At the r2SCAN meta-GGA level, tetragonal CuLaGe (I4_1md, #109) shows a main component V_zz of the EFG tensor at La of -6.23 ×10²¹ V/m², an asymmetry parameter of the electric field gradient at La of 0.59, an abs(C_Q) for La of 31.1 MHz, a maximum lanthanum nuclear quadrupole resonance (NQR) frequency of 6.41 MHz, a main component V_zz of the EFG tensor at Cu of 9.28 ×10²¹ V/m² and an asymmetry parameter of the electric field gradient at Cu of 0.04.
At the r2SCAN meta-GGA level, orthorhombic AgNiSc3 (Fmmm, #69) shows a main component V_zz of the EFG tensor at Ni of -0.55 ×10²¹ V/m², an asymmetry parameter of the electric field gradient at Ni of 0.00, an abs(C_Q) for Ni of 2.16 MHz, a maximum nickel nuclear quadrupole resonance (NQR) frequency of 1.08 MHz, a main component V_zz of the EFG tensor at Ag of 3.24 ×10²¹ V/m² and an asymmetry parameter of the electric field gradient at Ag of 0.28.
At the r2SCAN meta-GGA level, cubic Al2RuTa3C (Fd-3m, #227) shows a main component V_zz of the EFG tensor at C of -0.49 ×10²¹ V/m² and an asymmetry parameter of the electric field gradient at C of 0.00.
At the r2SCAN+rVV10 level, orthorhombic CoC4N2H4Cl2 (Cmmm, #65) shows a main component V_zz of the EFG tensor at N of -7.46 ×10²¹ V/m², an asymmetry parameter of the electric field gradient at N of 0.44, an abs(C_Q) for N of 3.69 MHz, a maximum nitrogen nuclear quadrupole resonance (NQR) frequency of 3.18 MHz, a main component V_zz of the EFG tensor at H of 2.89 ×10²¹ V/m² and an asymmetry parameter of the electric field gradient at H of 0.07.
According to r2SCAN meta-GGA, Ni3Zn2Al (P4/mmm) has a main component V_zz of the EFG tensor at Zn of -0.92 ×10²¹ V/m², an asymmetry parameter of the electric field gradient at Zn of 0.00, an abs(C_Q) for Zn of 2.71 MHz, a maximum zinc nuclear quadrupole resonance (NQR) frequency of 0.813 MHz, a main component V_zz of the EFG tensor at Al of -0.11 ×10²¹ V/m² and an asymmetry parameter of the electric field gradient at Al of 0.00.
According to r2SCAN meta-GGA, triclinic Y3La3Ca (P-1, #2) has a main component V_zz of the EFG tensor at Ca of 0.67 ×10²¹ V/m², an asymmetry parameter of the electric field gradient at Ca of 0.73, an abs(C_Q) for Ca of 0.663 MHz and a maximum calcium nuclear quadrupole resonance (NQR) frequency of 0.134 MHz.
According to r2SCAN meta-GGA, hexagonal Al3RuLa10 (P6_3/mmc, #194) has a main component V_zz of the EFG tensor at Ru of 5.60 ×10²¹ V/m², an asymmetry parameter of the electric field gradient at Ru of 0.00, an abs(C_Q) for Ru of 62.3 MHz, a maximum ruthenium nuclear quadrupole resonance (NQR) frequency of 18.7 MHz, a main component V_zz of the EFG tensor at Al of 1.38 ×10²¹ V/m² and an asymmetry parameter of the electric field gradient at Al of 0.53.
At the r2SCAN meta-GGA level, orthorhombic PtCaSi (Pnma, #62) shows a main component V_zz of the EFG tensor at Ca of 1.48 ×10²¹ V/m², an asymmetry parameter of the electric field gradient at Ca of 0.40, an abs(C_Q) for Ca of 1.46 MHz, a maximum calcium nuclear quadrupole resonance (NQR) frequency of 0.307 MHz, a main component V_zz of the EFG tensor at Si of 2.15 ×10²¹ V/m² and an asymmetry parameter of the electric field gradient at Si of 0.21.
At the r2SCAN+rVV10 level, Ag(C4H4N2)(NO2) (C2/c) shows a main component V_zz of the EFG tensor at Ag of 20.2 ×10²¹ V/m², an asymmetry parameter of the electric field gradient at Ag of 0.39, a main component V_zz of the EFG tensor at O of -17.9 ×10²¹ V/m², an asymmetry parameter of the electric field gradient at O of 0.64, an abs(C_Q) for O of 11.1 MHz and a maximum oxygen nuclear quadrupole resonance (NQR) frequency of 3.12 MHz.
According to r2SCAN meta-GGA, tetragonal AlAuNi (I4mm, #107) has a main component V_zz of the EFG tensor at Ni of -1.11 ×10²¹ V/m², an asymmetry parameter of the electric field gradient at Ni of 0.00, an abs(C_Q) for Ni of 4.35 MHz, a maximum nickel nuclear quadrupole resonance (NQR) frequency of 2.17 MHz, a main component V_zz of the EFG tensor at Al of 1.01 ×10²¹ V/m² and an asymmetry parameter of the electric field gradient at Al of 0.00.
At the r2SCAN+U level, CsRb2NpCl6 (P21/c) shows a main component V_zz of the EFG tensor at Cs of -4.74 ×10²¹ V/m², an asymmetry parameter of the electric field gradient at Cs of 0.57, an abs(C_Q) for Cs of 0.393 MHz, a maximum cesium nuclear quadrupole resonance (NQR) frequency of 0.081 MHz, a main component V_zz of the EFG tensor at Rb of 2.95 ×10²¹ V/m² and an asymmetry parameter of the electric field gradient at Rb of 0.62.
According to r2SCAN meta-GGA, Y6Cu2N (P21/c) has a main component V_zz of the EFG tensor at Cu of 2.47 ×10²¹ V/m², an asymmetry parameter of the electric field gradient at Cu of 0.43, an abs(C_Q) for Cu of 13.1 MHz, a maximum copper nuclear quadrupole resonance (NQR) frequency of 6.76 MHz, a main component V_zz of the EFG tensor at N of 0.37 ×10²¹ V/m² and an asymmetry parameter of the electric field gradient at N of 0.53.